Calculated properties

[DFT-LDA] PtNiCo₄Fe₆ [C2/m, #12]: calculated band gap Eg = 0.0 eV
[HSE] Sm₄N₂S₃ [C2/m, #12], free holes: Seebeck coefficient S at T = 900 K and doping concentration 1e+18 cm⁻³ = 657 μV K⁻¹, Seebeck coefficient S at T = 900 K and doping concentration 1e+19 cm⁻³ = 459 μV K⁻¹, Seebeck coefficient S at T = 900 K and doping concentration 1e+20 cm⁻³ = 266 μV K⁻¹, Seebeck coefficient S at T = 900 K and doping concentration 1e+21 cm⁻³ = 104 μV K⁻¹
[r2SCAN+SOC] Pd₂GeO₆ [C2/m, #12], free holes: Seebeck coefficient S at T = 900 K and doping concentration 1e+18 cm⁻³ = 814 μV K⁻¹, Seebeck coefficient S at T = 900 K and doping concentration 1e+19 cm⁻³ = 623 μV K⁻¹, Seebeck coefficient S at T = 900 K and doping concentration 1e+20 cm⁻³ = 425 μV K⁻¹, Seebeck coefficient S at T = 900 K and doping concentration 1e+21 cm⁻³ = 229 μV K⁻¹
[HSE] K3Na2Br5 [I4/mmm], on the lattice of K3In2Br5: calculated band gap Eg = 5.0 eV
[r²SCAN] Pb2Sn2AsSb3 [C2], on the lattice of Cd2Sn2AsSb3: avg. NN distance rNN = 2.803 angstrom, average nearest-neighbor distance at the 4-coordinate Pb site = 3.144 angstrom
[r2SCAN+U] IrPtCoO₆ [P-31c, #163]: per-atom electron population of the occupied Co(3d) states = 7.1, barycentre of the filled part of the Co 3d band referenced to the Fermi energy = -3.14 eV, per-atom electron population of the occupied Pt(5d) states = 7.5, barycentre of the filled part of the Pt 5d band referenced to the Fermi energy = -4.24 eV, per-atom electron population of the occupied Ir(5d) states = 6.2, barycentre of the filled part of the Ir 5d band referenced to the Fermi energy = -4.79 eV
[r²SCAN] Sc₃Ge₂ [P4/mbm, #127]: phonon energy at which the cumulative resistivity at 77 K reaches 50% of its total = 18 meV
[r2SCAN+rVV10 with HSE06 band edges] Fm-3m GeTe(110) on Ama2 Sr2GeSe4(010): ΔEv (GeTe relative to Sr₂GeSe₄) = 1.21 eV, ΔEc (GeTe relative to Sr₂GeSe₄) = -1.14 eV
[r2SCAN+rVV10] Ni₄Ru [I4/m, #87], Cᵢ⁰, 30-atom supercell (remark: doubtful: the average over energy may be far from the value at the Fermi level itself, and can even change the other way): D(E) averaged from about 0.4 eV below to about 0.4 eV above EF = 1.372 states/eV per atom
[r²SCAN] IrEuK₂O₆ [Fm-3m, #225]: density of states at the Fermi level with spin-orbit coupling = 0.48 per eV per atom
[r²SCAN] In3GaTeS3 [Pm], +1% biaxial strain in the (001) plane, other dimensions held: avg. NN distance rNN = 2.517 angstrom, minimum first-shell distance around Ga = 2.329 angstrom, d_max from Ga to its first coordination shell = 2.705 angstrom
[r2SCAN+rVV10 shifted to the HSE06 gap] C12H9ClN2S [P-1]: lowest photon energy with direct absorption coefficient α_dir ≥ 1 μm⁻¹ = 3.81 eV, calculated blueshift of the absorption onset from the bandgap = 0.08 eV, lowest photon energy with direct absorption coefficient α_dir ≥ 10 μm⁻¹ = 3.90 eV, direct absorption coefficient at 589 nm = 0.00 per μm, ideal solar cell efficiency for a 0.5 μm thick absorber with direct absorption only = 0.2 %